r²SCAN+rVV10 gives monoclinic Ni3Sn4(100) deposited on trigonal SiO2(10-10) a shortest nearest-neighbour distance across the interface of 2.00 Å.
r²SCAN+rVV10 predicts that orthorhombic ZnGeN2(010) deposited on pyrochlore Ca2Ta2O7(100) has a shortest nearest-neighbour distance across the interface of 1.81 Å and an interface dipole potential step ΔV of 0.09 eV.
r²SCAN+rVV10 predicts that orthorhombic NiGe(101) deposited on fluorite CaF2(111) has a shortest nearest-neighbour distance across the interface of 2.25 Å and an interface dipole potential step ΔV of 0.73 eV.
r²SCAN+rVV10 predicts that zinc-blende BeTe(100) deposited on chalcopyrite MgGeP2(001), fit 2 has a smallest atom-to-atom distance between the two slabs of 2.17 Å.
r²SCAN+rVV10 gives fcc Cu(110) deposited on monoclinic NdCuS2(001) a shortest nearest-neighbour distance across the interface of 2.21 Å and an interface dipole potential step ΔV of 0.196 eV.
r²SCAN+rVV10 gives cubic V3Si(100) deposited on rhombohedral MgCN2(01-12) a shortest nearest-neighbour distance across the interface of 2.01 Å and an interface dipole potential step ΔV of 0.91 eV.
r²SCAN+rVV10 predicts that cubic TiN(100) deposited on tetragonal InGaSb2(001) [zincblende (100)] has a shortest nearest-neighbour distance across the interface of 2.43 Å and an interface dipole potential step ΔV of -1.22 eV.
r²SCAN+rVV10 gives I4/mcm Co2B(101) on Cmcm BaZnOS(010) a shortest nearest-neighbour distance across the interface of 2.23 Å and an interface dipole potential step ΔV of 0.56 eV.
r²SCAN+rVV10 gives WC-type ZrTe(11-20) deposited on cubic CeO2(111) a shortest nearest-neighbour distance across the interface of 2.06 Å and an interface dipole potential step ΔV of -0.78 eV.
r²SCAN+rVV10 gives α-Ti3AlC2(0001) deposited on cuprite Cu2O(111) a shortest nearest-neighbour distance across the interface of 2.00 Å and an interface dipole potential step ΔV of 0.24 eV.
r²SCAN+rVV10 predicts that cubic ErSb(100) deposited on tetragonal CuGaTe2(110) has a shortest nearest-neighbour distance across the interface of 2.62 Å and an interface dipole potential step ΔV of -0.493 eV.
r²SCAN+rVV10 gives orthorhombic Pd7Se4(100) deposited on tetragonal SnO(001) a shortest nearest-neighbour distance across the interface of 2.58 Å and an interface dipole potential step ΔV of 0.98 eV.
r²SCAN+rVV10 predicts that I4/mmm NbPd3(112) on Cmce KO(111) has a shortest nearest-neighbour distance across the interface of 3.05 Å and an interface dipole potential step ΔV of 2.88 eV.
r²SCAN+rVV10 predicts that cubic LaRh2(110) deposited on rhombohedral RbTmS2(10-11) has a shortest nearest-neighbour distance across the interface of 2.27 Å and an interface dipole potential step ΔV of 1.48 eV.
r²SCAN+rVV10 predicts that P63/mmc C(0001) on P63mc GaN(0001)A has a shortest nearest-neighbour distance across the interface of 1.51 Å.
r²SCAN+rVV10 predicts that P-43m Cu3VS4(100) on R-3m KPrO2(10-14) has a shortest nearest-neighbour distance across the interface of 1.82 Å.
r²SCAN+rVV10 predicts that orthorhombic Pb3O4(100) deposited on cubic SiC2N4(110) has a shortest nearest-neighbour distance across the interface of 1.62 Å and an interface dipole potential step ΔV of 0.217 eV.
r²SCAN+rVV10 predicts that α-Ti3SiC2(0001) deposited on tetragonal AlGaAs2(112) [zincblende (110)] has a shortest nearest-neighbour distance across the interface of 2.54 Å and an interface dipole potential step ΔV of 0.36 eV.
r²SCAN+rVV10 gives rhombohedral Bi(01-12) deposited on α-SnWO4(110) a shortest nearest-neighbour distance across the interface of 3.17 Å and an interface dipole potential step ΔV of -0.88 eV.
r²SCAN+rVV10 gives tetragonal HgCdTe2(001) [zincblende (100)] deposited on tetragonal InGaSb2(001) [zincblende (100)], fit 2 a smallest atom-to-atom distance between the two slabs of 2.75 Å.
r²SCAN+rVV10 predicts that ZrSi2-type HfGe2(010) deposited on orthorhombic SrH2(100) has a shortest nearest-neighbour distance across the interface of 1.98 Å and an interface dipole potential step ΔV of 0.928 eV.
r²SCAN+rVV10 gives cubic TaIr3(110) deposited on perovskite GdScO3(100) a shortest nearest-neighbour distance across the interface of 1.94 Å and an interface dipole potential step ΔV of 0.698 eV.
r²SCAN+rVV10 predicts that L12 NbIr3(110) deposited on tetragonal Bi2O2Se(103) has a shortest nearest-neighbour distance across the interface of 2.06 Å.
r²SCAN+rVV10 gives Cmcm TiSi2(010) on I-42m Zr3GeO8(001) a shortest nearest-neighbour distance across the interface of 1.95 Å and an interface dipole potential step ΔV of -0.0593 eV.